crystal, method, remark, result
cubic lead sulfide (100) on cubic rubidium hydride (100), r2SCAN+rVV10 with HSE06 band edges, -, VBO (PbS − RbH) 1.74 eV; CBO (PbS − RbH) -1.72 eV
cubic zirconia(111) on orthorhombic Sr2PdO3(001), r2SCAN+rVV10 with HSE06 band edges, -, VBO (ZrO2 − Sr2PdO3) -1.84 eV; CBO (ZrO2 − Sr2PdO3) 1.13 eV
2H delafossite silver aluminate (10-10) on cubic gallium arsenide (110), r2SCAN+rVV10 with HSE06 band edges, -, VBO (AgAlO2 − GaAs) -2.13 eV; CBO (AgAlO2 − GaAs) -0.562 eV
"P-4m2 AlInAs2(112) [zincblende (110)] on P-4m2 AlGaAs2(100) [zincblende (110)], fit 3", r2SCAN+rVV10 with dielectric-dependent hybrid r2SCAN band edges, not checked against measurements, VBO (AlInAs2 − AlGaAs2) 0.13 eV; CBO (AlInAs2 − AlGaAs2) -0.14 eV